{"formula": "TiCrO2", "sg": "P-3m1", "xc": "DFT (PBE)", "remark": "doubtful; another spin order may be lower", "M_tot [μB per formula unit]": 4.09}
{"formula": "KGdTe2", "sg": "R-3m", "xc": "r²SCAN+rVV10", "M_tot [μB per formula unit]": 0.00}
{"formula": "Co5AgPd", "sg": "P21/m", "xc": "r²SCAN+rVV10", "remark": "another spin order may be lower", "M_tot [μB per formula unit]": 9.63}
{"formula": "Sr2Mn2OS2F2", "sg": "I4/mmm", "xc": "HSE06 hybrid DFT", "M_tot [μB per formula unit]": 0.00}
{"formula": "NbVP", "sg": "Pnma", "xc": "r2SCAN meta-GGA", "M_tot [μB per formula unit]": 0.00}
{"formula": "FeCo9Ni2", "sg": "P3m1", "xc": "HSE06 hybrid DFT", "remark": "another spin order may be lower", "M_tot [μB per formula unit]": 22.56}
{"formula": "Tl4TbTe5", "sg": "R-3m", "xc": "r2SCAN meta-GGA", "remark": "4f moments left out", "M_tot [μB per formula unit]": 0.00}
{"formula": "MgTiCu2", "sg": "P4/mmm", "xc": "HSE03", "remark": "other calculations of this phase find no net moment", "M_tot [μB per formula unit]": 0.86}
{"formula": "BaPbF4", "sg": "I41/amd", "xc": "r2SCAN meta-GGA", "M_tot [μB per formula unit]": 0.00}
{"formula": "tetragonal InTe", "sg": "I4/mcm", "xc": "r²SCAN+rVV10", "M_tot [μB per formula unit]": 0.00}
{"formula": "Cu6FeO8", "sg": "Fm-3m", "xc": "r²SCAN+U+rVV10", "remark": "the magnetic order is undecided", "M_tot [μB per formula unit]": 4.00}
{"formula": "GdNb2Al4", "sg": "I4/mmm", "xc": "DFT (PBEsol)", "remark": "another spin order may be lower", "M_tot [μB per formula unit]": 7.23}
{"formula": "Y16Bi15RuO48", "sg": "P1", "xc": "r2SCAN meta-GGA", "remark": "the magnetic order is undecided", "M_tot [μB per formula unit]": 1.00}
{"formula": "Li3Ge", "sg": "R-3m", "xc": "r2SCAN meta-GGA", "M_tot [μB per formula unit]": 0.00}
{"formula": "Ti3Al5", "sg": "P4/mmm", "xc": "r2SCAN meta-GGA", "remark": "the magnetic order is undecided", "M_tot [μB per formula unit]": 0.00}
{"formula": "U2BC", "sg": "C2/m", "xc": "DFT (PBE)", "M_tot [μB per formula unit]": 0.00}